Computed values

We ran r2SCAN+rVV10 on BaCuGeO [P4/nmm] and found that its ΔEf is -1.39 eV per atom. We ran r2SCAN meta-GGA on Li2USeS2 [C2/m] and found that its density of states at the Fermi level with spin-orbit coupling is 0.15 per eV per atom. We ran r2SCAN+rVV10 on cubic NaCl(100) on an orthorhombic Bi2SiO5(110) substrate, fit 3 and found that its work of separation W_sep is 0.343 J m⁻², its smallest cross-interface atomic separation is 2.22 Å and its interface dipole Δ is 0.630 eV. When LaMg6Ag2 [P4/mmm] is calculated with r2SCAN meta-GGA, the Im ε_inter at ħω = 0.5 eV is 77, the Im ε_inter at ħω = 0.75 eV is 37, the Im ε_inter at ħω = 1 eV is 29, the Im ε_inter at ħω = 1.25 eV is 31, the Im ε_inter at ħω = 1.5 eV is 30 and the Im ε_inter at ħω = 2 eV is 18.